Simulation summary

formula & space group & functional & magnetic moment [μB/formula unit] \\
\hline
Mn3IrN & P-4m2 & WC & 0.00 \\
GeSb$_2$Se$_6$ & #1 & r²SCAN+rVV10 & 0.00 \\